Q: What does DD-RSH-CAM give for Li_Sr in alpha-strontium phosphate [R-3m] (6c site (0, 0, 0.21)) (remark: further charges may be stable)?
A: The (0/−) acceptor level above the valence band is 2.02 eV and the (0/−) acceptor level below the conduction band is 7.56 eV.

Q: What does hybrid DFT (HSE06) give for C on O's site in ZnGaON [Pca21]?
A: The (3+/2+) triple donor level above the valence band is 0.72 eV, the (3+/2+) triple donor level below the conduction band is 1.96 eV, the (2+/+) double donor level above the valence band is 0.78 eV, the (2+/+) double donor level below the conduction band is 1.89 eV, the (+/0) donor level above the valence band is 0.80 eV and the (+/0) donor level below the conduction band is 1.88 eV.

Q: What does hybrid DFT (HSE06) give for Mg_i in zirconia [Pca21] (remark: further charges may be stable)?
A: The (2+/+) double donor level above the valence band is 4.76 eV and the (2+/+) double donor level below the conduction band is 0.74 eV.

Q: What does r2SCAN with HSE06 band edges give for S_Zn in zinc thioaluminate [Fd-3m]?
A: The (2+/+) double donor level above the valence band is 0.66 eV, the (2+/+) double donor level below the conduction band is 2.77 eV, the (+/0) donor level above the valence band is 0.88 eV, the (+/0) donor level below the conduction band is 2.55 eV, the (0/−) acceptor level above the valence band is 2.09 eV and the (0/−) acceptor level below the conduction band is 1.34 eV.

Q: What does r2SCAN with HSE06 band edges give for O_i in baddeleyite-type niobium oxynitride [P21/c]?
A: The (4+/3+) transition level above the valence band is 0.87 eV, the (4+/3+) transition level below the conduction band is 1.89 eV, the (3+/2+) triple donor level above the valence band is 0.92 eV and the (3+/2+) triple donor level below the conduction band is 1.84 eV.

Q: What does r2SCAN with HSE06 band edges give for Ir on Hf's site in HfO2 [Pca21] (remark: further charges may be stable)?
A: The (0/−) acceptor level above the valence band is 2.62 eV, the (0/−) acceptor level below the conduction band is 3.46 eV, the (−/3−) transition level above the valence band is 4.00 eV and the (−/3−) transition level below the conduction band is 2.08 eV.

Q: What does hybrid DFT (HSE06) give for V_S in Ca2P2S6 [P21/c] (crystallographic site 4e, x/a = 0.27, y/b = 0.69, z/c = 0.95)?
A: The (2+/+) double donor level above the valence band is 0.49 eV, the (2+/+) double donor level below the conduction band is 3.74 eV, the (+/0) donor level above the valence band is 0.77 eV and the (+/0) donor level below the conduction band is 3.46 eV.

Q: What does hybrid DFT (HSE06) give for V_Ba in barium cadmium tantalate [P-3m1] (2d position, fractional coordinates 1/3, 2/3, 0.34)?
A: The (0/2−) transition level above the valence band is 0.89 eV and the (0/2−) transition level below the conduction band is 4.20 eV.

Task: estimate the r2SCAN with HSE06 band edges result for V_S in NdPS [Pnma] (4c site (0.48, 0.25, 0.69)) (remark: 4f levels left out).
Answer: (2+/+) double donor level above the valence band 0.70 eV, (2+/+) double donor level below the conduction band 0.06 eV, (+/0) donor level above the valence band 0.75 eV and (+/0) donor level below the conduction band 0.02 eV

Q: What does DFT (r2SCAN) give for Cu_i in Zn20Sn20O60 glass (arithmetic mean over sites) (remark: the same calculation in HSE06 failed its lab check; a learned potential made the glass)?
A: The (3+/2+) triple donor level above the valence band is -0.06 eV and the (2+/+) double donor level above the valence band is 1.16 eV.

Task: estimate the r2SCAN with HSE06 band edges result for Zr on Y's site in YAgSe2 [P212121].
Answer: (+/0) donor level above the valence band 1.37 eV and (+/0) donor level below the conduction band 0.69 eV

Q: What does r2SCAN+rVV10 with HSE06 band edges give for O_i in palladium iodate [Pbca]?
A: The (2+/+) double donor level above the valence band is 0.41 eV, the (2+/+) double donor level below the conduction band is 2.44 eV, the (+/0) donor level above the valence band is 0.81 eV, the (+/0) donor level below the conduction band is 2.04 eV, the (0/−) acceptor level above the valence band is 1.62 eV and the (0/−) acceptor level below the conduction band is 1.24 eV.

Q: What does hybrid DFT (HSE06) give for Ga_Ag in Ga2Ag2Se3S [C2] (remark: further charges may be stable)?
A: The (2+/0) transition level above the valence band is 1.18 eV and the (2+/0) transition level below the conduction band is 0.46 eV.

Task: estimate the DD-RSH-CAM result for Te on Cd's site in Cd4TeSe3 [R3m] (site 3a at 0 0 0.49) (remark: further charges may be stable).
Answer: (+/0) donor level above the valence band 0.32 eV and (+/0) donor level below the conduction band 0.99 eV

Task: estimate the hybrid DFT (HSE06) result for Ti_i in W25O75 glass (arithmetic mean over sites) (remark: this method failed its lab check; a learned potential made the glass).
Answer: (4+/3+) transition level above the valence band 2.85 eV and (4+/3+) transition level below the conduction band 0.91 eV

Task: estimate the r2SCAN with HSE06 band edges result for O_i in perovskite bismuth indate [Pna21].
Answer: (0/2−) transition level above the valence band 1.43 eV and (0/2−) transition level below the conduction band 2.74 eV

Task: estimate the hybrid DFT (HSE06) result for Ti on Ta's site in MgTa2O6 [Pbcn].
Answer: (0/−) acceptor level above the valence band 1.13 eV, (0/−) acceptor level below the conduction band 4.63 eV, (−/2−) double acceptor level above the valence band 5.14 eV and (−/2−) double acceptor level below the conduction band 0.62 eV

Task: estimate the DFT (r2SCAN) result for the Hf_Al–Mg_Al complex in wurtzite aluminum nitride [P63mc].
Answer: (+/0) donor level above the valence band -0.14 eV and (0/−) acceptor level above the valence band 4.77 eV

Task: estimate the DD-RSH-CAM result for V_O in CsOH·3H2O [P21/c] (crystallographic site 4e, x/a = 0.3, y/b = 0.53, z/c = 0.11) (remark: further charges may be stable).
Answer: (2+/0) transition level above the valence band 6.22 eV and (2+/0) transition level below the conduction band 3.31 eV

Task: estimate the hybrid DFT (HSE06) result for S_F in Ba2YC2O6F3 [Pbcn] (Wyckoff position 8d at (0.09, 0.15, 0.58)) (remark: further charges may be stable).
Answer: (3+/+) transition level above the valence band 1.01 eV, (3+/+) transition level below the conduction band 6.35 eV, (+/0) donor level above the valence band 2.59 eV, (+/0) donor level below the conduction band 4.77 eV, (0/−) acceptor level above the valence band 2.67 eV and (0/−) acceptor level below the conduction band 4.69 eV

Q: What does PBE0 give for the Li_Ga–Li_Ga complex in monoclinic gallium oxide (remark: Li_Ga–Li_Ga(-4) may not be converged)?
A: The (3−/4−) transition level above the valence band is 3.36 eV.

Q: What does hybrid DFT (HSE06) give for As on Dy's site in Dy2O3 [Ia-3] (site 8a at 0 0 0) (remark: 4f levels left out)?
A: The (2+/0) transition level above the valence band is 2.42 eV, the (2+/0) transition level below the conduction band is 3.07 eV, the (0/2−) transition level above the valence band is 4.38 eV and the (0/2−) transition level below the conduction band is 1.10 eV.

Task: estimate the r2SCAN with HSE06 band edges result for Si on P's site in BaAu2P4 [Fddd].
Answer: (0/−) acceptor level above the valence band 0.27 eV and (0/−) acceptor level below the conduction band 0.41 eV

Q: What does hybrid DFT (HSE06) give for O_i in CdHgO2 [R-3m]?
A: The (+/0) donor level above the valence band is 0.21 eV and the (+/0) donor level below the conduction band is 1.71 eV.

Q: What does DD-RSH-CAM give for V_O in La4SiO8 [Pnma] (Wyckoff position 8d at (0.0, 0.51, 0.26))?
A: The (−/2−) double acceptor level above the valence band is 6.53 eV and the (−/2−) double acceptor level below the conduction band is 0.53 eV.

Task: estimate the hybrid DFT (HSE06) result for interstitial Hf in Hf3SiO8 [I-42m] (remark: further charges may be stable).
Answer: (4+/2+) transition level above the valence band 4.02 eV, (4+/2+) transition level below the conduction band 2.30 eV, (2+/+) double donor level above the valence band 5.21 eV, (2+/+) double donor level below the conduction band 1.11 eV, (+/0) donor level above the valence band 5.29 eV and (+/0) donor level below the conduction band 1.03 eV

Q: What does r2SCAN with HSE06 band edges give for S_Si in HP3-silicon disulfide?
A: The (−/2−) double acceptor level above the valence band is 2.89 eV, the (−/2−) double acceptor level below the conduction band is 1.31 eV, the (2−/4−) transition level above the valence band is 4.12 eV and the (2−/4−) transition level below the conduction band is 0.08 eV.

Q: What does hybrid DFT (HSE06) give for H_i in cuspidine-type Ga2Pr4O9 (remark: 4f levels left out)?
A: The (+/−) transition level above the valence band is 3.82 eV and the (+/−) transition level below the conduction band is 1.33 eV.

Q: What does r2SCAN with HSE06 band edges give for Pm_K in K4B10O19H4 [C2/c] (site (0.22, 0.39, 0.35), multiplicity 8, Wyckoff letter f) (remark: 4f levels left out)?
A: The (−/2−) double acceptor level above the valence band is 6.32 eV and the (−/2−) double acceptor level below the conduction band is 0.69 eV.

Task: estimate the r2SCAN with HSE06 band edges result for Nb_Hf in HfNa2Si2O7 [P-1].
Answer: (0/−) acceptor level above the valence band 5.32 eV

Task: estimate the hybrid DFT (HSE06) result for W on Ta's site in Na2Ta4O11 [R-3c] (site 6b at 0 0 0).
Answer: (+/0) donor level above the valence band 3.82 eV, (+/0) donor level below the conduction band 1.19 eV, (0/−) acceptor level above the valence band 4.22 eV, (0/−) acceptor level below the conduction band 0.79 eV, (−/2−) double acceptor level above the valence band 4.58 eV and (−/2−) double acceptor level below the conduction band 0.43 eV

Task: estimate the r2SCAN with HSE06 band edges result for Nd_Ca in PdCa2O4 [Pbam] (remark: further charges may be stable; 4f levels left out).
Answer: (+/0) donor level above the valence band 1.70 eV and (+/0) donor level below the conduction band 0.74 eV